Calculated properties

Ac2AsTe (space group P6_3/mmc, #194)
functional: DFT (PBEsol)
crystallographic density D_x: 7.93 g/cc
electronic DOS g(E_F): 0.52 per eV per atom

La3V4O12 (space group Pmmm, #47), nonmagnetic calculation
functional: DFT (PBE)
crystallographic density D_x: 5.95 g/cc
E_coh per atom: 6.62 eV atom⁻¹
electronic DOS g(E_F): 0.43 per eV per atom

Li2CeN2 (space group P-3m1, #164)
functional: r2SCAN meta-GGA
crystallographic density D_x: 5.02 g/cc
signed distance to the hull of all other phases (positive above): -145 meV atom⁻¹
E_coh per atom: 4.46 eV atom⁻¹

Cs3AuSe2 (space group R-3c, #167), nonmagnetic calculation
functional: DFT (PBE)
crystallographic density D_x: 4.53 g/cc
E_coh per atom: 2.74 eV atom⁻¹

Cu2TiF8 (space group P-1, #2)
functional: r²SCAN+U
crystallographic density D_x: 3.36 g/cc

CuTaF8 (space group C2/m)
functional: r2SCAN meta-GGA
crystallographic density D_x: 5.01 g/cc
signed distance to the hull of all other phases (positive above): 120 meV atom⁻¹
E_coh per atom: 4.47 eV atom⁻¹

K2MnCrS4 (space group I-4, #82)
functional: DFT (PBE)
crystallographic density D_x: 2.48 g/cc
E_coh per atom: 3.60 eV atom⁻¹

Ni3O4 (space group Cmmm, #65)
functional: r2SCAN meta-GGA
crystallographic density D_x: 5.84 g/cc
signed distance to the hull of all other phases (positive above): 11 meV atom⁻¹
E_coh per atom: 4.73 eV atom⁻¹

RbAu2Br7 (space group P-1, #2)
functional: r²SCAN+rVV10
crystallographic density D_x: 5.21 g/cc
signed distance to the hull of all other phases (positive above): 58 meV atom⁻¹
E_coh per atom: 2.41 eV atom⁻¹

PBr4Cl (space group P-43m, #215)
functional: r²SCAN+D4
crystallographic density D_x: 3.14 g/cc
signed distance to the hull of all other phases (positive above): 17 meV atom⁻¹

Zr2PdAu3Zn2 (space group P-4m2, #115)
functional: DFT (PBE)
crystallographic density D_x: 11.77 g/cc
E_coh per atom: 3.95 eV atom⁻¹
electronic DOS g(E_F): 0.64 per eV per atom

NaAuTe (space group P6_3/mmc, #194), nonmagnetic calculation
functional: r2SCAN meta-GGA
crystallographic density D_x: 7.22 g/cc
E_coh per atom: 2.87 eV atom⁻¹
electronic DOS g(E_F): 0.03 per eV per atom

AuCu3-type ThSn3
functional: r2SCAN meta-GGA
crystallographic density D_x: 9.13 g/cc
signed distance to the hull of all other phases (positive above): 18 meV atom⁻¹
E_coh per atom: 4.31 eV atom⁻¹
electronic DOS g(E_F): 0.67 per eV per atom
experimental value: density 9.3 g/cm³ (L12, 298 K, X-ray powder diffraction)

BiVO4 (space group P4/nbm, #125)
functional: DFT (PBE)
crystallographic density D_x: 6.89 g/cc
signed distance to the hull of all other phases (positive above): 77 meV atom⁻¹
E_coh per atom: 5.30 eV atom⁻¹
experimental value: BiVO4 (pucherite, Pbcn): density 6.57 g/cm³

SrCoO2 (space group I-42d, #122)
functional: r²SCAN+U
crystallographic density D_x: 5.26 g/cc

LiMgZrF6 (space group P312, #149)
functional: r2SCAN meta-GGA
crystallographic density D_x: 3.80 g/cc
E_coh per atom: 5.16 eV atom⁻¹